LDA predicts that GeSe (space group Cmcm) (remark: doubtful: it includes the strain energy of another functional's geometry) has a formation enthalpy of -0.14 eV atom⁻¹. Experimentally, GeSe (Pnma) has a formation enthalpy of -50.3 kJ/mol (298.15 K, fluorine combustion calorimetry).
r2SCAN gives InMg₂Sc (space group P4/mmm) a formation enthalpy of -0.30 eV atom⁻¹.
r²SCAN+U+rVV10 predicts that CsMnInCl6 (space group P312) has a formation enthalpy of -1.69 eV atom⁻¹.
PBEsol predicts that MgPtPdSn (space group Pmmm) has a formation enthalpy of -0.65 eV atom⁻¹.
r²SCAN+rVV10 gives Mg₂CaP₂ (space group P3̄m1) a formation enthalpy of -1.15 eV atom⁻¹.
r2SCAN predicts that In₄Rh₅Zr (space group P4/mmm) has a formation enthalpy of -0.61 eV atom⁻¹.
r2SCAN predicts that Ga₄Cu₄Sr (space group I4/m) has a formation enthalpy of -0.19 eV atom⁻¹.
r2SCAN gives ZnVC (space group P3̄) a formation enthalpy of -0.32 eV atom⁻¹.
r2SCAN predicts that Cr2Cu5Ga3 (space group Pmm2) has a formation enthalpy of -0.09 eV atom⁻¹.
r²SCAN+U predicts that W₅TeO₁₈ (space group P3̄) has a formation enthalpy of -1.98 eV atom⁻¹.
rMS-RPBEl predicts that Zn₂Ni₄La (space group I4/mmm) (remark: doubtful: it includes the strain energy of another functional's geometry) has a formation enthalpy of -0.21 eV atom⁻¹.
r²SCAN+rVV10 predicts that ReLa₇Br₁₂ (space group R3̄) has a formation enthalpy of -1.85 eV atom⁻¹.